YAu3O3 [R-3c] was studied in DFT-r2SCAN, where its formation energy equals -1.3 eV/atom.
Within DFT-r2SCAN, TiMnSi [Pnma] (remark: metallic, and in good metals electrons carry most of the heat) is found to have a bulk over shear modulus of 1.30, a longitudinal sound speed of 7.15 km/s, a transverse sound speed of 4.40 km/s, a mean sound speed of 4.86 km/s, a Debye temperature of 598 K and a minimum lattice thermal conductivity of 1.5 W/(m K).
LaKSeTe [R3m] (lattice fixed to that of LaTlSeTe) was studied in DFT-r2SCAN, where its shear modulus (Hill average) equals 19.05 GPa, its Young's modulus (Hill average) equals 47.67 GPa, its elastic constant C11 equals 64.39 GPa, its elastic constant C12 equals 19.46 GPa and its elastic constant C13 equals 19.60 GPa.
Within r2SCAN+U, Fr2AgNiF6 [I4/mmm] is found to have an energy above hull of 30 meV/atom, a density of 6.96 g/cm³ and a formation energy with spin-orbit coupling of -2.293 eV/atom.